DFT results

MACE-MPA-0 (machine-learned potential) gives MoTaNbAl9 (Fmm2, orthorhombic) an arithmetic mean of the Voigt and Reuss shear moduli of 99.56 GPa, a Young's modulus E in the Hill approximation of 246.1 GPa, a VRH Poisson's ratio of 0.236, a polycrystalline longitudinal sound velocity of 7.176 km s⁻¹, a shear sound speed (polycrystalline) of 4.219 km s⁻¹ and a θD from the mean sound velocity of 562.6 K.

r²SCAN gives ZnSO4 (F-43m, cubic) a hull distance of 97 meV/atom, an energy of cohesion of 4.10 eV per atom and a density ρ of 2.27 g cm⁻³. In the lab, ZnSO4 (Pnma) shows a cohesive energy of 2389 kJ/mol, or 4.1267 eV per atom (enthalpy of atomisation at 298.15 K) and a density of 3.8 g/cm³.